We ran r2SCAN with HSE06 band edges on Se on P's site in Ba3Si4P6 (P21/m) (site 2e at 0.1 0.25 0.41, in the growth that favours it most) and found that its formation energy at the VBM for charge state +1 is 0.38 eV and its formation energy at the VBM for charge state 0 is 1.46 eV.
We ran r2SCAN with HSE06 band edges on Li on Cd's site in Cu2CdGeSe2S2 (C2) (in the growth that favours it most) and found that its formation energy at the VBM for charge state 0 is 0.68 eV and its formation energy at the VBM for charge state -1 is 0.73 eV.
We ran r2SCAN with HSE06 band edges on N_O in Sr6SnO8 (Fm-3m, no. 225) (crystallographic site 24e at (0.21, 0, 0), synthesis conditions most favoring the defect) (remark: further charges may be stable) and found that its formation energy at the VBM for charge state +2 is 0.45 eV, its formation energy at the VBM for charge state +1 is 1.60 eV, its formation energy at the VBM for charge state 0 is 2.98 eV and its formation energy at the VBM for charge state -1 is 5.61 eV.
When Si_B in Bi3B5O12 (Pnma, no. 62) (4c site (0.2, 0.25, 0.99), most favorable growth conditions for this defect) is calculated with r2SCAN+rVV10 with HSE06 band edges, the formation energy at the VBM for charge state +1 is -2.02 eV, the formation energy at the VBM for charge state 0 is 1.68 eV and the formation energy at the VBM for charge state -1 is 5.82 eV.
We ran r2SCAN with HSE06 band edges on V_Te in Cu2CdGeTe2S2 (C2, no. 5) (under the most favorable growth conditions for the defect) (remark: further charges may be stable) and found that its formation energy at the VBM for charge state 0 is 1.47 eV.
When Hf on La's site in rock-salt LaP (Fm-3m) (in the growth that favours it most) is calculated with r2SCAN+rVV10 with HSE06 band edges, the formation energy at the VBM for charge state +1 is 0.25 eV and the formation energy at the VBM for charge state 0 is 0.37 eV.
We ran r2SCAN+rVV10 with HSE06 band edges on F_Se in AgGaP2Se6 (P-31c, no. 163) (under the most favorable growth conditions for the defect) and found that its formation energy at the VBM for charge state +1 is 0.35 eV, its formation energy at the VBM for charge state 0 is 1.47 eV and its formation energy at the VBM for charge state -1 is 1.80 eV.
We ran r2SCAN+rVV10 with HSE06 band edges on F on S's site in Sr4Se3S (P4/mmm) (in the growth that favours it most) (remark: further charges may be stable) and found that its formation energy at the VBM for charge state +1 is -1.75 eV and its formation energy at the VBM for charge state -1 is 4.71 eV.
When V_As in Ti2Ru3As2 (R3m, no. 160) (Wyckoff position 3a at (0, 0, 0.25), chemical potentials most favourable to the defect) is calculated with r2SCAN with HSE06 band edges (remark: further charges may be stable), the formation energy at the VBM for charge state -3 is 4.14 eV.
We ran r2SCAN with HSE06 band edges on V_Ga in Ga2Si2O7 (P2_1/c, no. 14) (under the most favorable growth conditions for the defect) and found that its formation energy at the VBM for charge state +2 is 3.18 eV, its formation energy at the VBM for charge state +1 is 4.25 eV, its formation energy at the VBM for charge state 0 is 6.51 eV, its formation energy at the VBM for charge state -1 is 8.61 eV, its formation energy at the VBM for charge state -2 is 10.20 eV and its formation energy at the VBM for charge state -3 is 13.46 eV.
When K on La's site in KLaTe2 (R-3m) (in the growth that favours it most) is calculated with r2SCAN+rVV10 with HSE06 band edges (remark: further charges may be stable), the formation energy at the VBM for charge state -1 is 1.99 eV and the formation energy at the VBM for charge state -2 is 2.67 eV.
When N_O in berlinite-type gallium phosphate (6c site (0.13, 0.73, 0.8), most favorable growth conditions for this defect) is calculated with r2SCAN with HSE06 band edges, the formation energy at the VBM for charge state 0 is 2.58 eV and the formation energy at the VBM for charge state -1 is 5.89 eV.
We ran r2SCAN with HSE06 band edges on P_i in cadmium germanium phosphide chalcopyrite (under the most favorable growth conditions for the defect) and found that its formation energy at the VBM for charge state +3 is 2.35 eV, its formation energy at the VBM for charge state +1 is 1.88 eV, its formation energy at the VBM for charge state 0 is 2.70 eV and its formation energy at the VBM for charge state -1 is 3.83 eV.
We ran r2SCAN with HSE06 band edges on Sb_Ge in Ge3Si13 (P1, no. 1) (Wyckoff position 1a at (0.5, 0.82, 0.06), chemical potentials most favourable to the defect) (remark: further charges may be stable) and found that its formation energy at the VBM for charge state +1 is 0.13 eV and its formation energy at the VBM for charge state 0 is 1.21 eV.
We ran r2SCAN+rVV10 with HSE06 band edges on V_Sn in BaZnSnS4 (Fdd2, no. 43) (Wyckoff position 16b at (0.07, 0.38, 0.29), most favourable chemical potential limit for the defect) (remark: further charges may be stable) and found that its formation energy at the VBM for charge state -4 is 12.54 eV.
We ran r2SCAN+rVV10 with HSE06 band edges on V_Ag in AgHg2AlTe4 (I-42m, no. 121) (under the most favorable growth conditions for the defect) and found that its formation energy at the VBM for charge state 0 is 0.62 eV and its formation energy at the VBM for charge state -1 is 0.65 eV.
When N on Se's site in SbAsSe3 (Pnma) (site 4c at 0.3 0.25 0.71, in the growth that favours it most) is calculated with r2SCAN+rVV10 with HSE06 band edges, the formation energy at the VBM for charge state +1 is 3.04 eV, the formation energy at the VBM for charge state 0 is 2.93 eV and the formation energy at the VBM for charge state -1 is 2.94 eV.
We ran r2SCAN with HSE06 band edges on Cl_O in Ge3SiO8 (P3_221, no. 154) (6c site (0.19, 0.55, 0.92), most favorable growth conditions for this defect) (remark: further charges may be stable) and found that its formation energy at the VBM for charge state +1 is -2.00 eV, its formation energy at the VBM for charge state 0 is 2.42 eV and its formation energy at the VBM for charge state -1 is 6.65 eV.
When interstitial O in Bi2Pt2O7 (Fd-3m) (in equilibrium with the phases into which the crystal would decompose) is calculated with r2SCAN with HSE06 band edges (remark: further charges may be stable), the formation energy at the VBM for charge state -2 is 4.41 eV.
We ran r2SCAN with HSE06 band edges on V_C in Al4SiC4 (P6_3mc, no. 186) (2b position, (x, y, z) = (1/3, 2/3, 0.98), growth chemical potentials giving the defect its lowest E_form) (remark: further charges may be stable) and found that its formation energy at the VBM for charge state +2 is -0.87 eV, its formation energy at the VBM for charge state +1 is 0.63 eV and its formation energy at the VBM for charge state 0 is 2.37 eV.
When Al_Zn in Mg2HgZnS4 (I-42m, no. 121) (under the most favorable growth conditions for the defect) is calculated with r2SCAN with HSE06 band edges (remark: further charges may be stable), the formation energy at the VBM for charge state +1 is -1.74 eV and the formation energy at the VBM for charge state -1 is 4.15 eV.
We ran r2SCAN+rVV10 with HSE06 band edges on V_S in Bi2GeS4 (R-3m, no. 166) (6c site (0, 0, 0.13), most favorable growth conditions for this defect) (remark: further charges may be stable; By its imaginary polar vibration the perfect crystal would distort at 0 K, and these numbers are for the undistorted form) and found that its formation energy at the VBM for charge state +2 is -1.05 eV and its formation energy at the VBM for charge state 0 is 1.09 eV.
When V_Ag in Ag2Ga2Te3Se (C2, no. 5) (under the most favorable growth conditions for the defect) is calculated with r2SCAN+rVV10 with HSE06 band edges, the formation energy at the VBM for charge state 0 is 0.62 eV and the formation energy at the VBM for charge state -1 is 0.65 eV.
We ran r2SCAN+rVV10 with HSE06 band edges on Ga vacancy in Ga2TeS2 (Cc) (site 4a at 0 0.07 0, in the growth that favours it most) (remark: further charges may be stable) and found that its formation energy at the VBM for charge state +1 is 1.63 eV, its formation energy at the VBM for charge state 0 is 2.21 eV, its formation energy at the VBM for charge state -1 is 3.15 eV, its formation energy at the VBM for charge state -2 is 4.65 eV and its formation energy at the VBM for charge state -3 is 6.58 eV.